## ordered Mg0.8Zn0.2Se [#160]
r²SCAN+rVV10 and r²SCAN results
electron Frohlich coupling: 0.659
electron polaron binding: 26 meV
electron polaron mass: 0.22 m_e
hole Frohlich coupling: 1.73
hole polaron binding: 69 meV

## ordered K0.5Na0.5MgSi2O5F [#12]
DFT-r2SCAN results
bulk over shear modulus: 2.60
longitudinal sound speed: 6.23 km/s
transverse sound speed: 3.14 km/s
mean sound speed: 3.52 km/s
Debye temperature: 457 K
minimum lattice thermal conductivity: 1.3 W/(m K)

## Al2 Mn1 Ni3 [#164]
DFT-r2SCAN results
plasma frequency: 3.72 eV
rms Fermi velocity: 3.27 ×10⁵ m/s
resistivity times mean free path: 12.8 ×10⁻¹⁶ Ω m²
lowest plasma frequency: 3.16 eV
highest plasma frequency: 3.97 eV
resistivity times mean free path along best axis: 11.3 ×10⁻¹⁶ Ω m²

## Be1 O3 Si1 [#167]
DFT-HSE06 results
calculated least direct gap: 8.12 eV

## niobium pentafluoride [#62]
r²SCAN+rVV10 results
mean electron effective mass: 4.90 m_e

## Mn1 V5 W4 [#123]
DFT-r2SCAN results
resistivity times mean free path along worst axis: 16.7 ×10⁻¹⁶ Ω m²
spin polarisation of current: -10 %

## ordered AgAlSe0.5S1.5 [#5], S-site N (N_S), site 2b at 0 0.72 0.5, in the growth that favours it most
r²SCAN with HSE06 band edges results
formation energy with Fermi level in mid gap: 2.02 eV

## Bi3SbO7 [P-1], interstitial Sb
DFT-HSE06 results
transition level above valence band (+3/+1): 2.50 eV
transition level below conduction band (+3/+1): 1.03 eV